Simulation summary

the Au$_2$Ag$_6$Sb (010) surface [Immm] (13.0 Å thin film) was studied in HISS, where its calculated bandgap equals 0.0 eV.

Within hybrid DFT (HSE06), Hf$_3$O$_3$N$_2$ [Cm] is found to have an electronic contribution to the dielectric constant of 4.70, an optical index n of 2.17, a double refraction of 0.054, a reflectance in the transparent region below the gap of 0.136 and a high-frequency polarizability α$_∞$ of 14.7 Å³ per formula unit.

Within r²SCAN+rVV10, K$_8$Sb$_2$Te [Immm] is found to have a K–Te nearest-neighbor distance of 3.49 angstrom, a smallest potassium–potassium separation d$_{min}$ of 3.50 angstrom and a K–Sb nearest-neighbor distance of 3.55 angstrom.

Within PBEsol+DMFT at 600 K with a fixed double counting, Mn2VGa [Fm-3m] is found to have a magnetic-ion share of the DMFT DOS at the gap edge where that share is smaller (0 if gapless or if a wide band sets the gap) of 0.00 % and a DMFT lasting moment m averaged over the Mn sites of 1.69 μ_B.

Within SG4, the (110) surface of ScNi5Al4 [P4/mmm] (4.1 Å film) is found to have a calculated bandgap of 0.0 eV.

Cs$_4$Pu$_3$O$_{10}$ [Amm2] was studied in r²SCAN shifted to the HSE06 gap, where its long-wavelength refractive index equals 2.19, its electronic contribution to the dielectric constant equals 4.78, its refractive index at 589 nm equals 2.42, its double refraction at long wavelengths equals 0.079, its 589 nm birefringence equals 0.186 and its direct optical absorption onset E$_{onset}$ at 1 μm⁻¹ equals 2.19 eV.

Within r²SCAN + spin-orbit coupling, holes in sodium peroxide [P-62m] is found to have an absolute Seebeck coefficient S(T = 600 K) at doping level N = 1e+18 cm⁻³ of 803 uV/K, an absolute Seebeck coefficient S(T = 600 K) at doping level N = 1e+19 cm⁻³ of 605 uV/K, an absolute Seebeck coefficient S(T = 600 K) at doping level N = 1e+20 cm⁻³ of 407 uV/K and an absolute Seebeck coefficient S(T = 600 K) at doping level N = 1e+21 cm⁻³ of 216 uV/K.

Sr$_4$Lu$_3$F$_{17}$ [R-3] was studied in hybrid DFT (HSE06), where its total magnetic moment per atom equals 0.0 μB/atom.

Within r²SCAN+rVV10, C$_{25}$H$_{30}$Ag$_2$B$_2$F$_8$N$_{10}$O$_2$ [P1] is found to have an energy above the convex hull of 248 meV/atom, a cohesive energy (E$_{coh}$) of 4.79 eV per atom and a mass per unit volume of 2.01 g/cm^3.

Fm-3m Pt(111) on Pmmn Cu3Ge(001), fit 3 was studied in r²SCAN+rVV10, where its W$_{sep}$ equals 3.43 J m⁻², its minimum atom–atom distance between film and substrate equals 2.36 angstrom and its contact potential across the interface equals 1.15 eV.

Within DFT (r2SCAN), Ba3Nb16O23 [Cmmm] is found to have an average volume per atom of 13 Å³ per atom.

Be$_2$H$_2$Se [I-42d] (temperature: 300, grain: 20) was studied in Boltzmann equation in the hybrid HSE06, where its average lattice thermal conductivity at 300 K from the Boltzmann transport equation (HSE06) equals 30.44 W/(m K), its min. principal κ$_L$ (300 K, BTE, HSE06) equals 29.86 W/(m K), its κ$_L$ anisotropy (max/min) at 300 K from the HSE06 phonon BTE equals 1.03, its HSE06 mean relative line width of the phonon modes at 300 K from the Peierls-Boltzmann equation equals 1.49 %, its relative weight of the Wigner coherence term in κ$_{lat}$ at 300 K (BTE with the HSE06 hybrid functional) equals 0.73 % and its directionally averaged HSE06 κ$_L$ at 300 K with 20 nm grains equals 5.1 W/(m K).